Calculated properties

crystal	symmetry	system	method	remark	result	measured
EuLuAgS$_{3}$	C2/m	-	r²SCAN	the magnetic order is undecided	magnetic moment 0.00 μ_B/atom	-
CaMnAs2	P4/nmm	-	r²SCAN	-	maximum magnetic moment on an individual atom 3.81 Bohr magnetons; μ$_{0M}$ 0.00 T; abs(P(E$_{F}$)) 0.0 %; energy gain of the FM state over the most stable alternative spin configuration -512 meV per magnetic atom	-
CdNiF$_{6}$	R$\bar{3}$	temperature: 300	Boltzmann equation in PET-OMat (on a structure that the potential relaxed and DFT didn't)	-	Λ at κ$_{cum}$/κ$_{L}$ = 0.5 (MLP-based phonon BTE, 300 K) 36.3 nm	-
B2 RuSi	-	-	GGA-PBEsol	-	theoretical density 8.703 g/cc; mean nearest-neighbor separation 2.520 angstrom; cell length a 2.910 angstrom; Si-site bond length averaged over the 12 nearest neighbours 2.650 angstrom	density 8.5 g/cm³ (β, B2), a = 2.9 Å (α, CsCl type)